First-principles data

With SevenNet-0 (machine-learned potential), we obtain for ordered Sn$_{0.25}$Ge$_{0.75}$Te (space group #166) a volume of 28.4 Å³ per atom.
Calculations on rhombohedral ordered SnS0.25Se0.25Te0.5 (space group R-3m) (P = 1.5 GPa) with PET-OMat-S (machine-learned potential) yield a volume of 28.5 Å³ per atom.